Simulation summary

| formula | space group | system | theory | result |
|---|---|---|---|---|
| Gd0.5Ca0.5TiO3 | #62 | randomly substituted solid solution | r²SCAN+U | mean separation between nearest-neighbor gadolinium and oxygen atoms 2.46 Å; mean separation between nearest-neighbor calcium and oxygen atoms 2.51 Å |
| Pt0.857Hf0.143Se2 | P-3m1 | random alloy | r²SCAN+rVV10 | mean separation between nearest-neighbor platinum and selenium atoms 2.52 Å; mean separation between nearest-neighbor hafnium and selenium atoms 2.67 Å |